Task: estimate the SevenNet-l3i5 (machine-learned potential) result for Cs3YNb2O8 (No. 164).
Answer: conventional cell volume (Z = 1) 302.4 Å³

Q: What does MACE-MPA-0 (machine-learned potential) give for ordered Mg0.2Cd0.8O (No. 82)?
A: The unit cell volume is 318.2 Å³ and the number of atoms in the cell is 20.

Task: estimate the r2SCAN meta-GGA result for Tl4NdTe5 (No. 166).
Answer: unit cell volume (hexagonal axes) 1045 Å³, number of atoms in the cell 30 and volume per atom 34.84 Å³

Task: estimate the DFT (PBE) result for Ga3PAs2 (P3m1).
Answer: conventional cell volume 136.3 Å³ and number of atoms in the cell 6

Q: What does r2SCAN meta-GGA give for RhTaO4 (I41md)?
A: The unit cell volume is 269.3 Å³ and the number of atoms in the cell is 24.

Task: estimate the rev-vdW-DF2 result for TiMoSSe3 (No. 156).
Answer: unit cell volume 122.4 Å³ and number of formula units Z 1

Task: estimate the r2SCAN meta-GGA result for NaGaS2 (No. 140).
Answer: unit-cell volume (Z = 4) 349.9 Å³

Q: What does AM05 give for Ti2Ni3Al (No. 123)?
A: The volume of the conventional unit cell (6 atoms) is 75.86 Å³.

Q: What does HSE06 hybrid DFT give for KCoS2 (No. 160)?
A: The conventional cell volume (hexagonal axes, 12 atoms) is 219.9 Å³.

Q: What does DFT (PBEsol) give for Ta3VW4 (P4/mmm)?
A: The unit cell volume is 127.6 Å³, the number of formula units Z is 1 and the volume per atom is 15.95 Å³.

Task: estimate the SevenNet-l3i5 (machine-learned potential) result for AuBe5-type ZrNi5 (F-43m).
Answer: unit cell volume 300.4 Å³ and number of formula units Z 4

Task: estimate the r2SCAN meta-GGA result for Ca4P2ClBr (P2/m).
Answer: unit cell volume 210.6 Å³ and number of formula units Z 1